First-principles data

Compound & Space group & Method & Remark & Result \\
\hline
tetragonal Fe$_{5}$Ga$_{3}$Ge$_{2}$ & P4/mmm, No. 123 & r2SCAN meta-GGA & - & cell volume V 134.3 Å³; number of atoms in the cell 10 \\
monoclinic BaCoInO$_{4}$ & P2$_{1}$/m, No. 11 & r2SCAN+U & - & conventional cell volume (28 atoms) 410.5 Å³ \\
tetragonal NaLi$_{2}$SeCl & I4mm, No. 107 & HSE06 hybrid DFT & - & unit cell volume (Z = 2) 233.5 Å³ \\
tetragonal PdAuSb$_{4}$ & P4/mmm, No. 123 & r2SCAN meta-GGA & - & unit cell volume (6 atoms) 151.3 Å³; volume per atom 25.21 Å³ \\
2H-gallium antimonide & - & GGA-PBEsol & - & volume of the unit cell (4 atoms) 114.1 Å³ \\
trigonal Rh$_{2}$CuAl$_{9}$ & P$\bar{3}$m1, No. 164 & DFT-LDA & - & unit-cell volume (12 atoms) 169.5 Å³ \\
monoclinic Zr$_{4}$Ge$_{3}$Si & Pm, No. 6 & r2SCAN meta-GGA & - & conventional cell volume 148.0 Å³; number of formula units Z 1 \\
Mn6SiC2F6 & P-31m & rev-vdW-DF2 & doubtful & unit cell volume (Z = 1) 170.8 Å³; volume per atom 11.39 Å³ \\